SevenNet-l3i5 (machine-learned potential) run on Zn2Pb4S3Se3 in C2/m finished: cell volume (24 atoms) = 611.9 Å³
MACE-MPA-0 (machine-learned potential) run on MoFe in P4/mmm finished: cell volume V (6 atoms) = 81.44 Å³, volume per atom = 13.57 Å³
r2SCAN+rVV10 run on ScCo2Pb in Fm-3m finished: cell volume = 246.5 Å³, number of formula units Z = 4
DFT-r2SCAN run on Sc2Ir2Al in C2/c finished: unit cell volume (20 atoms) = 359.6 Å³
DFT-r2SCAN run on Al2Au4Sr3 in C2/m finished: unit cell volume = 449.5 Å³, number of formula units Z = 2
GFN1-xTB (tight binding) run on SiSn in Ama2 finished: unit cell volume = 426.7 Å³, number of atoms in the cell = 16, volume per atom = 26.67 Å³
DFT-PBE run on Al5As4Sb in R3m finished: unit cell volume (hexagonal axes) = 744.7 Å³, number of formula units Z = 3
DFT-r2SCAN run on Bi2YO4F in P4/mmm finished: cell volume (8 atoms) = 123.4 Å³
r2SCANh run on TaLiO2 in Cm finished: unit cell volume (24 atoms) = 234.5 Å³
DFT-PBEsol run on CoLi2Cl4 in Cmmm finished: unit cell volume = 255.7 Å³, number of formula units Z = 2, volume per atom = 18.27 Å³
PET-MAD-S 1.6 (machine-learned potential) run on ZrHf2O6 in P-3m1 finished: cell volume V = 97.30 Å³, number of formula units Z = 1
DFT-PBE run on Ni4Pt2FeMn in Pmm2 finished: unit-cell volume = 100.9 Å³, number of atoms in the cell = 8
PET-MAD-S 1.6 (machine-learned potential) run on HgZn5Se6 in C222 finished: unit cell volume = 571.3 Å³, number of atoms in the cell = 24
PET-OMat-S (machine-learned potential) run on Mg3Ba2Sb2O2 in I4/mmm finished: unit cell volume = 420.1 Å³, number of formula units Z = 2
DFT-r2SCAN run on Cu3Y2Si in R-3m finished: cell volume V (hexagonal axes, 18 atoms) = 300.7 Å³, volume per atom = 16.71 Å³
DFT-PBE run on Ag2CO3 in C2/m finished: cell volume (Z = 4) = 336.5 Å³
DFT-PBEsol run on TiWO4 in Cmmm finished: unit cell volume = 129.1 Å³, number of formula units Z = 2
DFT-PBE run on Pb2SnHfO6 in P4/mmm finished: unit cell volume = 143.7 Å³, number of atoms in the cell = 10
r2SCAN+D3(BJ)-ATM run on AgKO in P4/nmm finished: cell volume V (6 atoms) = 100.8 Å³
PET-OMAD-S (machine-learned potential) run on Cu2AuCl3 in P-3m1 finished: unit cell volume (Z = 1) = 101.2 Å³
r2SCAN+rVV10 run on Li3La4Bi8 in P-4m2 finished: unit cell volume (15 atoms) = 435.0 Å³
DFT-PBEsol run on CrBa2O4 in I4/mmm finished: cell volume (Z = 2) = 199.2 Å³
DFT-r2SCAN run on CuNiTi2 in P21/m finished: unit cell volume (8 atoms) = 109.9 Å³
DFT-PBEsol run on Ta2AgLiO6 in R3 finished: cell volume V (hexagonal axes) = 342.4 Å³, number of atoms in the cell = 30, volume per atom = 11.41 Å³